Computed values

PET-OMat-S (machine-learned potential) run on trigonal Ag2Pd3Mg [P-3m1, trigonal] finished: cell volume V (Z = 1) = 98.16 Å³, volume per atom = 16.36 Å³
r2SCAN run on Nb2CN [P4/nmm] finished: cell volume V (8 atoms) = 88.00 Å³
r2SCAN+rVV10 run on triclinic Mo2KS4 [P-1, triclinic] finished: cell volume V (Z = 2) = 301.6 Å³, volume per atom = 21.54 Å³
r2SCAN run on ReCoIn [I4mm] finished: cell volume V = 89.24 Å³, number of atoms in the cell = 6, volume per atom = 14.87 Å³
r2SCAN run on cubic Ru2MoSc [Fm-3m, cubic] finished: cell volume V (Z = 4) = 245.0 Å³
PET-OMat-S (machine-learned potential) run on rhombohedral HfHgCl6 [R-3, rhombohedral] finished: cell volume V (hexagonal axes) = 650.7 Å³, number of formula units Z = 3
rev-vdW-DF2 run on B6N5As [P-62m] finished: cell volume V = 123.4 Å³, number of formula units Z = 1
r2SCAN run on tetragonal ordered CdSn0.5Si0.5P2 [I-4, tetragonal] finished: cell volume V (16 atoms) = 372.8 Å³, volume per atom = 23.30 Å³
r2SCAN run on PbMg5Te2Se4 [Cm] finished: cell volume V = 718.3 Å³, number of formula units Z = 2
PBEsol run on rhombohedral W2Ti3 [R-3m, rhombohedral] finished: cell volume V (hexagonal axes, 15 atoms) = 238.5 Å³
r2SCAN run on Hf4CuGe4 [Pnma] finished: cell volume V (Z = 4) = 634.0 Å³
r2SCAN+rVV10 run on monoclinic CuHPO3·2H2O [P2_1/c, monoclinic] finished: cell volume V = 417.6 Å³, number of formula units Z = 4
HSE06 run on orthorhombic HgS2 [Pbca, orthorhombic] finished: cell volume V (12 atoms) = 309.5 Å³
r2SCAN+D3(BJ) run on trigonal Pd3Mg2Sb [P-3m1, trigonal] finished: cell volume V = 97.20 Å³, number of formula units Z = 1, volume per atom = 16.20 Å³
r2SCAN run on monoclinic Cd4Se3Te [Cm, monoclinic] finished: cell volume V = 486.5 Å³, number of formula units Z = 2
r2SCAN+rVV10 run on Sc2ZrAs2Se2 [P21/m] finished: cell volume V = 322.0 Å³, number of atoms in the cell = 14, volume per atom = 23.00 Å³
BEEF-vdW run on monoclinic ordered HfTe1.5Se1.5 [Pm, monoclinic] finished: cell volume V (8 atoms) = 223.9 Å³
PET-OMat-S+D3(BJ) (machine-learned potential) run on tetragonal ZrHfSe4 [P-4m2, tetragonal] finished: cell volume V = 141.1 Å³, number of formula units Z = 1, volume per atom = 23.52 Å³
PET-MAD-S 1.6 (machine-learned potential) run on tetragonal AlCuAg2 [P4/mmm, tetragonal] (remark: doubtful: it relaxed to a cell whose proportions differ from the given one's by over 8%) finished: cell volume V = 60.58 Å³, number of atoms in the cell = 4, volume per atom = 15.14 Å³
HSE06 run on cubic PtSi (platinum monosilicide) [Pm-3m, cubic] finished: cell volume V = 28.34 Å³, number of atoms in the cell = 2
r2SCAN run on cubic Nb3Ge (triniobium germanide) [Pm-3m, cubic] finished: cell volume V (4 atoms) = 68.35 Å³
r2SCAN run on tetragonal Cu2MgF8 [I422, tetragonal] finished: cell volume V (22 atoms) = 249.3 Å³
r2SCAN run on hexagonal InIrSm [P-62m, hexagonal] finished: cell volume V (Z = 3) = 197.2 Å³, volume per atom = 21.91 Å³
PET-OMat-S (machine-learned potential) run on MgCdCu2O4 [P4mm] finished: cell volume V = 115.9 Å³, number of atoms in the cell = 8, volume per atom = 14.48 Å³
SevenNet-l3i5 (machine-learned potential) run on tetragonal Pt4Hf [I4/m, tetragonal] finished: cell volume V (Z = 2) = 163.2 Å³, volume per atom = 16.32 Å³
r2SCAN run on tetragonal CuIr [I4_1/amd, tetragonal] finished: cell volume V = 103.8 Å³, number of formula units Z = 4
r2SCAN run on rhombohedral NaAgB2F8 [R-3, rhombohedral] finished: cell volume V (hexagonal axes, 36 atoms) = 410.8 Å³
PET-OMat-S (machine-learned potential) run on orthorhombic PdO2F [C222_1, orthorhombic] finished: cell volume V = 197.0 Å³, number of atoms in the cell = 16, volume per atom = 12.32 Å³
r2SCAN run on monoclinic Sn4Zr3Sc2 [P2_1/c, monoclinic] finished: cell volume V (18 atoms) = 421.9 Å³
r2SCAN+rVV10 run on trigonal Pt2SiS6 [P-31m, trigonal] finished: cell volume V = 170.6 Å³, number of formula units Z = 1
PBE run on Na3BiO3 [P-1] finished: cell volume V (14 atoms) = 247.4 Å³
MACE-MPA-0 (machine-learned potential) run on tetragonal ordered Pt2Ge0.5Si0.5 [P4/mmm, tetragonal] finished: cell volume V (6 atoms) = 97.64 Å³, volume per atom = 16.27 Å³